We ran BEEF-vdW on Ruddlesden-Popper Sr$_3$Fe$_2$O$_6$ (I4/mmm, #139) (remark: not the ground state) and found that its magnetic moment is 0.79 μB per atom.
We ran r²SCAN on TiCrC (P-62m, #189) and found that its magnetic moment is 0.43 μB per atom.
When IrWO$_6$ (P2$_1$/c, #14) is calculated with r²SCAN, the magnetic moment is 0.00 μB per atom.
When Cu$_3$GaIr$_4$Os$_2$Ta$_2$S$_{16}$ (I-42m, #121) is calculated with HSE, the magnetic moment is 0.00 μB per atom.
When KNp$_3$O$_9$ (P1, #1) is calculated with r²SCAN+U, the magnetic moment is 0.00 μB per atom.
We ran r²SCAN on Ba$_5$Ti$_4$MoO$_{15}$ (Cmmm, #65) and found that its magnetic moment is 0.00 μB per atom.
When IrAlCoCu (P3m1, #156) is calculated with GGA-PBEsol, the magnetic moment is 0.29 μB per atom.
When Y$_5$Pb$_3$ (P6$_3$/mcm, #193) is calculated with r²SCAN, the magnetic moment is 0.05 μB per atom.
When Ca$_2$TiNbO$_6$ (P2$_1$/m, #11) is calculated with r²SCAN+U, the magnetic moment is 0.00 μB per atom.
When Mg$_3$Ni$_2$Ir$_3$B (P-62m, #189) is calculated with r²SCAN, the magnetic moment is 0.16 μB per atom.
When Mg$_{16}$Pt$_9$ (F-43m, #216) is calculated with r²SCAN, the magnetic moment is 0.00 μB per atom.
When Zr$_4$BN (Imma, #74) is calculated with r²SCAN, the magnetic moment is 0.00 μB per atom.
When CaC2-type cerium dicarbide is calculated with OFR2, the magnetic moment is 0.00 μB per atom.
When Co$_4$AuSn$_5$ (P4/mmm, #123) is calculated with MS-PBEl, the magnetic moment is 0.39 μB per atom.
When zinc-blende BeSe (F-43m) is calculated with r²SCAN+rVV10, the magnetic moment is 0.00 μB per atom.
When Ra4Nb6O13 (I4mm) is calculated with r²SCAN (remark: the magnetic order is undecided), the magnetic moment is 0.04 μB per atom.
We ran r²SCAN+U+rVV10 on KBiCuBr$_6$ (C2, #5) and found that its magnetic moment is 0.00 μB per atom.
When Sc4Co3Ir (Pmmm) is calculated with r²SCAN, the magnetic moment is 0.00 μB per atom.
When kyawthuite (bismuth antimonate) is calculated with r²SCAN, the magnetic moment is 0.00 μB per atom.
When CoHfS$_3$ (P-3m1, #164) is calculated with HSE06+D3 (remark: the magnetic order is undecided), the magnetic moment is 0.00 μB per atom.
We ran rMS-RPBEl on EuMnAlIn$_2$ (P4/mmm, #123) and found that its magnetic moment is 1.79 μB per atom.
When MnFe$_2$Co$_3$ (C2/m, #12) is calculated with HISS, the magnetic moment is 2.50 μB per atom.
We ran r²SCAN on La6AuIn2 (P-62m) and found that its magnetic moment is 0.11 μB per atom.
We ran GGA-PBEsol on Mg$_2$Cr$_2$O$_7$ (C2/m, #12) (spin-parallel state) and found that its magnetic moment is 0.18 μB per atom.